First-principles data

We ran HSE06+D3 on GaTe in R3m and found that its total magnetic moment per atom is 0.0 Bohr magnetons per atom.
We ran r2SCAN on CaSbF5 in Cc and found that its E_hull is 61 meV/atom, its atomization energy per atom is 4.46 eV per atom, its mass per unit volume is 3.67 g cm⁻³ and its DFT+SOC formation energy is -3.169 eV per atom.
We ran r²SCAN+rVV10 on Tl2PaSn2S6 in C2/m and found that its optical dielectric constant (real part, 633 nm) is 8.9 and its imaginary part of the relative permittivity at 633 nm is 4.7.
We ran SevenNet-l3i5 (machine-learned potential) on BeCd3Se2Te2 in Pmm2 (at the lattice parameters of BeMg3Se2Te2) and found that its lowest Γ-point phonon frequency excluding acoustic modes (imaginary reported as negative) is 16.45 1/cm.
We ran r²SCAN+rVV10 on a learned potential's paths on migration of the antimony interstitial in rhombohedral Sb in R-3m (path: the easiest) and found that its activation barrier for hopping is 0.14 eV.
When NaInGe2Cl6 in C2/c is calculated with r²SCAN+rVV10, the d_NN(Ge–Cl) is 2.32 angstrom, the d_NN(Na–Cl) is 2.82 angstrom and the d_NN(In–Cl) is 3.15 angstrom.
We ran r²SCAN+rVV10 with HSE06 band edges on monolayer MoSe2 on PdTe2 (remark: this method failed a lab check: a barrier's change between two contacts, against spectra) and found that its n-type Schottky barrier height is 0.916 eV and its p-type Schottky barrier height is 0.889 eV.
We ran r2SCAN on Cs5CuO2Te in P4/mmm and found that its formation energy from the elements is -1.2 eV per atom.
We ran r2SCAN on Cu2O in Pn-3m and found that its Fröhlich coupling constant α_h is 0.21 and its Fröhlich coupling constant α_e is 0.19.
We ran r2SCAN on BaMoO4 in P21/m and found that its d_NN(Mo–O) is 1.76 angstrom and its d_NN(Ba–O) is 2.60 angstrom.
When Zn2Ga2O5 in R3m is calculated with r2SCAN, the formation energy from the elements is -1.8 eV per atom.
When SrMoF6 in Fm-3m is calculated with PET-OMat-S (machine-learned potential), the V/N is 22 Å3/atom.
We ran r²SCAN+rVV10 on amorphous Al0.38Si0.28Sr0.2Hf0.14O1.131N0.319 (remark: a learned potential made the glass) and found that its vibrational specific heat (harmonic, T = 100 K) is 0.190 J/(g K), its vibrational specific heat (harmonic, T = 150 K) is 0.288 J/(g K), its vibrational specific heat (harmonic, T = 200 K) is 0.370 J/(g K), its vibrational specific heat (harmonic, T = 250 K) is 0.437 J/(g K), its vibrational specific heat (harmonic, T = 300 K) is 0.490 J/(g K) and its vibrational specific heat (harmonic, T = 400 K) is 0.565 J/(g K).
When InGa2AlP4 in Pm is calculated with HSE06, the formation energy from the elements is -0.5 eV per atom.
When CsRbNi12In14 in P-3m1 is calculated with r²SCAN+rVV10, the V/N is 20 Å3/atom.
We ran r2SCAN on ZrNb5Mo6 in Immm and found that its reflectivity for light of wavelength 450 nm is 56 %, its reflectivity for light of wavelength 550 nm is 54 %, its reflectivity for light of wavelength 633 nm is 57 % and its reflectivity for light of wavelength 650 nm is 58 %.
When Lu(SeO3)Cl in Pnma is calculated with r2SCAN, the bulk modulus B_0 is 48 GPa.
When TbMgSn in I4/mmm is calculated with r2SCAN, the resistivity × MFP, worst axis is 53.1 ×10⁻¹⁶ Ω m².
When CdAuO2 in P-1 is calculated with HSE06, the computed smallest direct gap is 2.55 eV, the computed energy gap including spin-orbit interaction is 2.23 eV, the mass per unit volume is 9.76 g cm⁻³ and the energy relative to competing phases is 39 meV/atom.
We ran LDA on Al6N2P3As in Cm (remark: doubtful: it includes the strain energy of another functional's geometry) and found that its formation energy from the elements is -0.8 eV per atom.
We ran r²SCAN+rVV10 on PbSn3Cl8 in Pm-3m and found that its electric field gradient (EFG) V_zz at lead nuclei is 0.00 ×10²¹ V/m², its electric field gradient (EFG) V_zz at tin nuclei is -0.13 ×10²¹ V/m², its EFG asymmetry parameter η at the Sn site is 0.03, its electric field gradient (EFG) V_zz at chlorine nuclei is -0.69 ×10²¹ V/m², its EFG asymmetry parameter η at the Cl site is 0.00 and its Cl quadrupolar coupling constant C_Q (absolute value) is 1.36 MHz.
We ran r2SCAN on HfTiNi4Al2 in P4/mmm and found that its reflectivity for light of wavelength 450 nm is 43 %, its reflectivity for light of wavelength 550 nm is 49 %, its reflectivity for light of wavelength 633 nm is 39 % and its reflectivity for light of wavelength 650 nm is 37 %.
When YRh2Ga3 in P6/mmm is calculated with PET-MAD-S 1.6 (machine-learned potential), the lowest Γ-point phonon frequency excluding acoustic modes (imaginary reported as negative) is 60.23 1/cm.
When mobile holes (h⁺) in Ba2PdTiO6 in Fm-3m is calculated with HSE06 + SOC, the maximum PF/τ at room temperature is 24 ×10¹⁰ W/(m K² s), the maximum PF/τ at 600 K is 54 ×10¹⁰ W/(m K² s) and the maximum PF/τ at 900 K is 65 ×10¹⁰ W/(m K² s).